Simulation summary

Q: What does PET-MAD-S 1.6 (machine-learned potential) give for CuPt-ordered Ga₀.₅Al₀.₅As?
A: The mean lattice thermal conductivity at 300 K is 40.39 W/(m K), the lattice thermal conductivity across the c axis at 300 K is 42.71 W/(m K), the lattice thermal conductivity along the c axis at 300 K is 35.75 W/(m K) and the mean lattice thermal conductivity at 300 K with a single isotope of each element is 41.11 W/(m K).
When Ga0.5Al0.5As (alloy, F-43m) is measured, the thermal conductivity is 11 W/(m K) (alloy).

Q: What does r²SCAN+rVV10 give for RbScSe₂ (space group P6₃/mmc)?
A: The mean Bader basin volume (Rb) is 27.1 Å³, the mean Bader basin volume (Sc) is 11.0 Å³ and the mean Bader basin volume (Se) is 35.1 Å³.

Task: estimate the r2SCAN result for the (010) face of Ag₂P₃ (space group C2/m) (terminated at a different atomic plane) (remark: may be polar).
Answer: surface energy 0.87 J/m2

Q: What does r²SCAN + SOC give for PbFCl-type ZrOS?
A: The undoped conductivity over relaxation time (600 K) is 5.5e-05 ×10¹⁸ per Ω m s and the undoped conductivity over relaxation time (900 K) is 0.0044 ×10¹⁸ per Ω m s.

Task: estimate the r2SCAN result for ScNbPd₆ (space group P4/mmm).
Answer: nearest neighbours (Nb–Pd) 2.76 Å, nearest neighbours (Pd–Pd) 2.76 Å and nearest neighbours (Sc–Pd) 2.79 Å

Task: estimate the r²SCAN+rVV10 result for the interface between Pd (001) and X2 oxyorthosilicate-type Y₂SiO₅ (001) (remark: this method failed a lab check: a work of adhesion's change between two substrates).
Answer: work of separation 1.13 J/m², work of adhesion (at most twice the metal's surface energy) 1.13 J/m² and contact angle 117 degrees

Q: What does r²SCAN+rVV10 give for C30H40Br2O2S2 (space group P-1)?
A: The mean Bader basin volume (C) is 9.2 Å³, the mean Bader basin volume (H) is 6.8 Å³, the mean Bader basin volume (O) is 13.8 Å³, the mean Bader basin volume (S) is 23.8 Å³ and the mean Bader basin volume (Br) is 36.8 Å³.

Task: estimate the HSE06 result for the (101) face of ordered BeSn₀.₅Si₀.₅P₂ (space group I-4) (terminated by P over Be and P, from the bulk band edges).
Answer: surface ionization energy 5.57 eV